Q: What does r2SCAN give for TaCrNi14 in P4/mmm?
A: The N_5d(EF) of Ta in states/(eV·Ta atom) is 0.29, the N_3d(EF) of Cr in states/(eV·Cr atom) is 1.23 and the N_3d(EF) of Ni in states/(eV·Ni atom) is 1.19.

Task: estimate the r2SCAN result for MnCo3Zn in Cmcm.
Answer: N_3d(EF) of Mn in states/(eV·Mn atom) 0.34, N_3d(EF) of Co in states/(eV·Co atom) 0.77 and N_3d(EF) of Zn in states/(eV·Zn atom) 0.029

Task: estimate the r2SCAN+rVV10 result for the praseodymium aluminum nitride Pr3AlN in Pm-3m.
Answer: N_5d(EF) of Pr in states/(eV·Pr atom) 0.55, N_3p(EF) of Al in states/(eV·Al atom) 0.035 and N_2p(EF) of N in states/(eV·N atom) 0.044

Q: What does r2SCAN give for intermetallic Mg2Ga in P-62c?
A: The N_4s(EF) of Ga in states/(eV·Ga atom) is 0.066 and the N_4p(EF) of Ga in states/(eV·Ga atom) is 0.47.

Q: What does r2SCAN give for Zr4SiTe2 in I4/mcm?
A: The N_4d(EF) of Zr in states/(eV·Zr atom) is 0.92, the N_3p(EF) of Si in states/(eV·Si atom) is 0.027, the N_5s(EF) of Te in states/(eV·Te atom) is 0.003 and the N_5p(EF) of Te in states/(eV·Te atom) is 0.10.

Task: estimate the r2SCAN result for V3FeRu2 in Cmmm.
Answer: N_3d(EF) of V in states/(eV·V atom) 1.06, N_3d(EF) of Fe in states/(eV·Fe atom) 0.32 and N_4d(EF) of Ru in states/(eV·Ru atom) 0.38

Task: estimate the r2SCAN+rVV10 result for ordered Ba0.5Sr0.5Sb2 in Pm.
Answer: N_5d(EF) of Ba in states/(eV·Ba atom) 0.035, N_4d(EF) of Sr in states/(eV·Sr atom) 0.024, N_5s(EF) of Sb in states/(eV·Sb atom) 0.006 and N_5p(EF) of Sb in states/(eV·Sb atom) 0.064

Task: estimate the r2SCAN result for CuZr6N4 in Cmcm.
Answer: N_3d(EF) of Cu in states/(eV·Cu atom) 0.13, N_4d(EF) of Zr in states/(eV·Zr atom) 0.46 and N_2p(EF) of N in states/(eV·N atom) 0.083

Q: What does r2SCAN give for the yttrium zinc silicide Y3Zn9Si2 in Immm?
A: The N_4d(EF) of Y in states/(eV·Y atom) is 0.80, the N_3d(EF) of Zn in states/(eV·Zn atom) is 0.010 and the N_3p(EF) of Si in states/(eV·Si atom) is 0.17.

Task: estimate the r2SCAN result for W2Co3P in P63/mmc.
Answer: N_5d(EF) of W in states/(eV·W atom) 0.81, N_3d(EF) of Co in states/(eV·Co atom) 0.91 and N_3p(EF) of P in states/(eV·P atom) 0.069

Task: estimate the r2SCAN result for intermetallic WRh5Ir4 in P1.
Answer: N_5d(EF) of W in states/(eV·W atom) 0.70, N_4d(EF) of Rh in states/(eV·Rh atom) 0.97 and N_5d(EF) of Ir in states/(eV·Ir atom) 0.86

Q: What does r2SCAN+rVV10 give for FeAuTe4 in C2/m?
A: The N_3d(EF) of Fe in states/(eV·Fe atom) is 0.68, the N_5d(EF) of Au in states/(eV·Au atom) is 0.12, the N_5s(EF) of Te in states/(eV·Te atom) is 0.017 and the N_5p(EF) of Te in states/(eV·Te atom) is 0.46.